Computed values

1. hexagonal Hf2S (hafnium sulfide) [P63/mmc], uniaxial strain ∥ [1-100]: -0.8%: r2SCAN lattice constant a 3.364 Å, lattice constant c 11.76 Å, density 11.15 g/cm³, mean distance to the nearest neighbour 2.622 Å, shortest distance from S to its first shell of neighbours 2.622 Å, longest distance from S to its first shell of neighbours 2.628 Å [lab value: unstrained Hf2S (P63/mmc): density = 11 g/cm³ (x-ray); unstrained Hf2S (anti-2Ha-NbS2 type, P63/mmc): a = 3.37, c = 11.79 Å]
2. SrThBr6 [R-3], -1% biaxial strain in the (0001) plane: r2SCAN lattice constant a 7.136 Å, lattice constant c 20.47 Å, density 4.411 g/cm³, mean distance to the nearest neighbour 2.874 Å, shortest distance from Th to its first shell of neighbours 2.848 Å, longest distance from Th to its first shell of neighbours 2.848 Å